Simulation summary

| Formula | Space group | Functional | Result |
|---|---|---|---|
| LaCu4Au8 | I4/mmm | r2SCAN | ε_2^inter(0.5 eV) 105; ε_2^inter(0.75 eV) 77; ε_2^inter(1 eV) 55; ε_2^inter(1.25 eV) 34; ε_2^inter(1.5 eV) 24; ε_2^inter(2 eV) 12 |
| LaAu7Zn5 | Imm2 | r2SCAN | ε_2^inter(3 eV) 7.8; ε_2^inter(5 eV) 5.8 |
| BaAg2Ge2 | I4/mmm | r2SCAN | ε_2^inter(3 eV) 10; ε_2^inter(5 eV) 7.3 |
| V2MoB2 | P4/mbm | r2SCAN | ε_2^inter(0.5 eV) 72; ε_2^inter(0.75 eV) 50; ε_2^inter(1 eV) 45; ε_2^inter(1.25 eV) 35; ε_2^inter(1.5 eV) 30; ε_2^inter(2 eV) 25 |
| Pd8AuAs2 | C2/m | r2SCAN | ε_2^inter(3 eV) 10; ε_2^inter(5 eV) 5.8 |
| MgCuGa5 | P4/mmm | r2SCAN | ε_2^inter(3 eV) 9.9; ε_2^inter(5 eV) 3.2 |
| RhCu | Pmmn | r2SCAN | ε_2^inter(0.5 eV) 113; ε_2^inter(0.75 eV) 74; ε_2^inter(1 eV) 63; ε_2^inter(1.25 eV) 57; ε_2^inter(1.5 eV) 42; ε_2^inter(2 eV) 26 |
| Ti2TaRh3 | P4/mmm | r2SCAN | ε_2^inter(0.5 eV) 76; ε_2^inter(0.75 eV) 45; ε_2^inter(1 eV) 32; ε_2^inter(1.25 eV) 28; ε_2^inter(1.5 eV) 27; ε_2^inter(2 eV) 24 |